We ran HSE on MnHfCl6 (R-3) and found that its maximum absolute site-projected moment within Mn spheres is 4.50 μB.
We ran SCAN on GaNbO₄ (C2/m) (remark: doubtful: it includes the strain energy of another functional's geometry) and found that its formation energy from the elements is -2.51 eV atom⁻¹.